DFT results

Mg₉In₂Al intermetallic [P4/mmm, no. 123], neutral aluminum interstitial (Alᵢ), calculated in a cell of 48 atoms by DFT-PBEsol -> density of states within about 0.4 eV of the Fermi level 0.397 states/eV per atom
Pt₂SnSeS₂ [C2/m, no. 12] by vdW-DF2 -> density of states within about 0.4 eV of the Fermi level 0.202 states/eV per atom
perovskite lanthanum titanium trioxide [Pnma, no. 62] by r2SCAN+D3(BJ)-ATM -> density of states within about 0.4 eV of the Fermi level 0.472 states/eV per atom
platinum lead selenide PtPbSe [Pca2₁, no. 29], with the lattice vectors of PtSnSe by HLE17 -> density of states within about 0.4 eV of the Fermi level 0.254 states/eV per atom
hafnium tungsten vanadium oxide HfW₂VO₈ [C222, no. 21], with the lattice vectors of HfTi₂VO₈ by DFT-PBEsol -> density of states within about 0.4 eV of the Fermi level 0.631 states/eV per atom, spin polarisation near the Fermi level 18.49 %, largest spin moment on one atom 1.968 μB
niobium tungsten titanium oxide Nb₂WTiO₈ [Cmmm, no. 65] by DFT-PBEsol -> density of states within about 0.4 eV of the Fermi level 0.492 states/eV per atom
hafnium tantalum aluminum carbide Hf₃TaAl₂C₂ [P3m1, no. 156] by DFT (LDA) -> density of states within about 0.4 eV of the Fermi level 0.319 states/eV per atom
Au₄Ag₃CdIn intermetallic [P-1, no. 2], P-1-ordered, unlike-pair fraction 67% by DFT-HSE06 -> density of states within about 0.4 eV of the Fermi level 0.234 states/eV per atom
ZrTa2AlC2 [P63/mmc] by DFT (LDA) -> density of states within about 0.4 eV of the Fermi level 0.286 states/eV per atom
strontium iridium rhodium boride SrIrRhB₂ [P2/c, no. 13], m/n superlattice, m = 2, n = 2 by BLYP -> density of states within about 0.4 eV of the Fermi level 0.217 states/eV per atom
WCo intermetallic [P-1, no. 2] by DFT-PBEsol -> density of states within about 0.4 eV of the Fermi level 0.892 states/eV per atom
AgCuAl₃ intermetallic [P-3m1, no. 164], palladium incorporated on the silver sublattice (Pd_Ag), site fraction 1/8 by r2SCAN+SOC -> density of states within about 0.4 eV of the Fermi level 0.257 states/eV per atom
La3Bi6SbAs2 [C2/m], +1% biaxial strain in the (010) plane, other dimensions held by HISS+SOC -> density of states within about 0.4 eV of the Fermi level 0.509 states/eV per atom
Ti₆Nb₂VZn₃ intermetallic [Cmmm, no. 65] by DFT-PBEsol -> density of states within about 0.4 eV of the Fermi level 1.258 states/eV per atom, highest zone-centre vibration of the computed cell 257.6 cm⁻¹, energy of mixing from Ti2VZn and Ti2NbZn in the P4/mmm structure 8.590 meV/atom
MgPtAl [Pnma], neutral Pt vacancy, 24-atom cell by DFT-HSE06 -> density of states within about 0.4 eV of the Fermi level 0.296 states/eV per atom
palladium ruthenium fluoride PdRuF₆ [R-3, no. 148] by optPBE-vdW (remark: doubtful: a missing or small moment may come from starting with too little spin, or none) -> density of states within about 0.4 eV of the Fermi level 0.787 states/eV per atom, spin polarisation near the Fermi level -11.37 %, largest spin moment on one atom 0.940 μB
hafnium tantalum aluminum carbide HfTa₂AlC₄ [P1, no. 1], P1-ordered, unlike-pair fraction 50% by rMS-RPBEl -> density of states within about 0.4 eV of the Fermi level 0.180 states/eV per atom
zirconium nickel silicide ZrNiSi [Pnma, no. 62], with the lattice vectors of ZrPtSi by DFT (LDA) -> density of states within about 0.4 eV of the Fermi level 0.538 states/eV per atom
Sc6RuBi2 [P-62m] by DFT-r2SCAN -> density of states within about 0.4 eV of the Fermi level 0.924 states/eV per atom
FePt [Pmma], neutral Fe vacancy, 32-atom cell by DFT-r2SCAN -> density of states within about 0.4 eV of the Fermi level 0.708 states/eV per atom, spin polarisation near the Fermi level -1.61 %, net spin moment of the cell 3.014 μB, largest spin moment on one atom 3.358 μB
Y8C4Bi [C2/m], neutral Y vacancy (site 4 of 4), 26-atom cell by DFT-PBEsol -> density of states within about 0.4 eV of the Fermi level 0.659 states/eV per atom
MoRh₃Al₂ intermetallic [P4/mmm, no. 123] by DFT-PBEsol -> density of states within about 0.4 eV of the Fermi level 0.450 states/eV per atom
niobium molybdenum selenide NbMoSe₄ [Pmmn, no. 59] by HSE06+D3(BJ) -> density of states within about 0.4 eV of the Fermi level 0.372 states/eV per atom
Hf₆ZnGa₂ intermetallic [P-62m, no. 189], neutral antisite gallium on the hafnium sublattice (Ga_Hf) (4-fold site), calculated in a cell of 27 atoms by mBEEF -> density of states within about 0.4 eV of the Fermi level 0.840 states/eV per atom